Simulation summary

At the r2SCAN shifted to the HSE06 gap level, Rb2MgHF3 (space group Immm) shows an onset of direct absorption at 1 per μm of 6.75 eV, a calculated onset above band gap of 0.71 eV, an onset of direct absorption at 10 per μm of 7.32 eV, a direct absorption at 589 nm of 0.00 per μm and an efficiency of an ideal solar cell 0.5 μm thick by direct absorption of 0.0 %. At the HSE level, diffusion of the F_O-V_O complex in bixbyite indium oxide (3+ charge state) (remark: The guest and the vacancy have formal charges of one sign, so they may repel, and be kept together only by the definition; this method missed its lab check) shows a migration barrier (in all three dimensions) of 1.04 eV. According to r2SCAN+rVV10, C15H8Co2MoO8 (space group P-1) has a formation energy of -0.36 eV/atom. According to r²SCAN, Al3NPSb (space group Cm) has a volume of 18.6 Å³/atom. At the GGA-PBEsol level, K2FeGeTe4 (space group I-42m) (+1% uniaxial strain along [001], other dimensions held) shows a largest spin moment on one atom of 3.244 μB, an energy relative to the unstrained cell of 0.558 meV/atom and a uniaxial stress, positive in tension of 0.574 GPa. At the GGA-PBEsol level, InGa2AlAs4 (space group Pmm2) (+1.6% biaxial strain in the (100) plane) shows an energy relative to the unstrained cell of 5.203 meV/atom and a mean in-plane stress, positive in tension of 2.136 GPa. According to r2SCAN with HSE06 band edges, interstitial Cu in CuBS2 (space group I-42d) (in the growth that favours it most) has a formation energy with Fermi level in mid gap of 3.13 eV. According to r²SCAN, Tb5S7 (space group C2/m) has a unscreened plasma energy of free electrons of 2.19 eV, a least unscreened plasma energy over polarisations of 0.97 eV, a lowest plasmon of 1.25 eV, a width of clear window above plasmon of 0.23 eV, a sunlight absorbed by an opaque piece of 77 % and a daylight through a 10 nm film of 88 %. According to GGA-PBEsol, BaAl2Zn2 (space group I4/mmm) has a resistivity times mean free path, ρλ (in the basal plane) of 11.59 10⁻¹⁶ Ω m², a resistivity times mean free path, ρλ (along c) of 18.59 10⁻¹⁶ Ω m², a Poisson's ratio (Hill average) of 0.228, a longitudinal speed of sound in a polycrystal of 4.615 km/s, a transverse speed of sound in a polycrystal of 2.741 km/s and an elastic Debye temperature of 324.8 K. According to r2SCAN+SOC, LaRu2In2C (space group P4/mmm) has a density of states within about 0.2 eV of the Fermi level of 0.546 states/eV per atom. At the rVV10 level, gamma-H4NBr (space group P4/nmm) (+1.5% uniaxial strain along [100], other dimensions held) shows a lowest optical phonon at the zone centre (negative if imaginary) of 72.69 cm⁻¹. According to r2SCAN with spin–orbit coupling, Ba5As2OS (space group Cmc2_1) has a valence spin splitting of 0.00 meV, a valence spin splitting coefficient α of 0.24 eV Å and a conduction spin splitting of 0.00 meV. According to HSE, Ca4Al6PoO12 (space group I-43m) has a calculated band gap of 3.69 eV. At the r2SCAN+U level, A-site-ordered perovskite EuCu3Fe4O12 shows a mean Bader basin volume (Eu) of 13.9 Å³, a mean Bader basin volume (Cu) of 9.1 Å³, a mean Bader basin volume (Fe) of 7.3 Å³ and a mean Bader basin volume (O) of 11.0 Å³. At the HSE level, In2TeSe4 (space group I4/m) shows a calculated band gap of 2.05 eV. According to GGA-PBEsol, TaCoAl (space group P-62m) has a volume of 13.9 Å³/atom. At the r²SCAN level, Bi3SiO7 (space group P6_3) shows an electrons per atom (filled shells, O 2p) of 5.0 and a band centre from the Fermi level (filled shells, O 2p) of -2.73 eV. According to r2SCAN+rVV10, Sn2O(C4O4)·H2O (space group C2/m) has a highest phonon frequency of 3189 cm-1, a highest longitudinal phonon frequency at gamma of 3189 cm-1, a mean phonon frequency of 700 cm-1, a Debye temperature of the mean phonon frequency of 1344 K, a widest phonon gap of 1315 cm-1 and a zero point energy of 130.3 meV/atom. According to r²SCAN, Ba2TmRuO6 (space group Fm-3m) (at 300 K) has a frequency below which heat is carried in 100 nm grains (50%) of 126 cm-1 and a frequency below which heat is carried in 100 nm grains (90%) of 220 cm-1. At the r²SCAN level, Fr3PoF8 (space group I-42m) shows a field gradient Vzz (Po) of -7.81 ×10²¹ V/m² and a field gradient's asymmetry (Po) of 0.00. At the r²SCAN level, TaMoPt6 (space group Pmm2) shows a calculated band gap with spin-orbit coupling of 0.00 eV. At the HSE level, Cs4CuAgAs2 (space group C2/m) shows a calculated least direct gap of 1.72 eV and a calculated band gap with spin-orbit coupling of 1.62 eV. At the r2SCAN+rVV10 level, Ba2Sn2Sb2P (space group C2/m) shows a mean interband ε2 from 800 to 2500 nm of 12. At the r2SCAN+rVV10 level, C32H36N2 (space group P-1) shows a volume of 8.4 Å³/atom. According to r2SCAN+U, K4SrNp3O12 (space group Im-3m) has a net magnetic moment of 0.00 μB/atom. At the r²SCAN level, BeGa2S4 (space group I-4) shows a mean Bader charge (Be) of 1.68 e, a mean Bader charge (Ga) of 1.32 e and a mean Bader charge (S) of -1.08 e. At the r²SCAN level, La5Ru2Ge (space group I4/mcm) shows a colour CIELAB (L*) of 81, a colour CIELAB (a*) of -2, a colour CIELAB (b*) of 2 and a colour CIELAB (C*) of 2. According to r2SCAN+U, NiTeO4 (space group P2_1/c) has a mean electron effective mass of 0.43 m_e. According to r²SCAN, Cu2Mn3TiS8 (space group R-3m) has a net magnetic moment of 0.79 μB/atom. At the r²SCAN level, PtCrO4 (space group I41md) shows a volume of 10.2 Å³/atom. At the HSE06+D3 level, rock-salt zinc selenide shows a net magnetic moment of 0.00 μB/atom. At the r²SCAN level, CeNF (space group P4/nmm) (at 300 K) shows a lattice thermal conductivity of 8.3 W/(m K), an isotopically pure lattice thermal conductivity of 8.3 W/(m K), a lattice thermal conductivity in 100 nm grains of 6.6 W/(m K), a lattice thermal diffusivity of 3.5 mm²/s, an isochoric heat capacity of 2.39 MJ/(m³ K) and a heat capacity weighted anharmonic linewidth percent of frequency of 2.3.